{"formula": "SnInPd4Mg2", "sg": "R-3m", "xc": "DFT (r2SCAN)", "field gradient's asymmetry (Sn)": 0.00}
{"formula": "GaAl3P4", "sg": "P-43m", "case": "electrons", "xc": "PBEsol on HSE06 bands", "highest phonon energy [meV]": 60}
{"formula": "Ni2CaSi2", "sg": "I4/mmm", "xc": "DFT (r2SCAN)", "quadrupole coupling size (Ni) [MHz]": 1.89, "highest NQR line (Ni) [MHz]": 0.944, "field gradient Vzz (Si) [×10²¹ V/m²]": 2.31, "field gradient's asymmetry (Si)": 0.00}
{"formula": "Pb3CdZr5", "sg": "P63/mcm", "case": "(0001) in-plane biaxial strain of -1%", "xc": "MACE-MPA-0 (machine-learned potential)", "energy relative to the unstrained cell [meV/atom]": 3.652, "mean in-plane stress, positive in tension [GPa]": -2.584}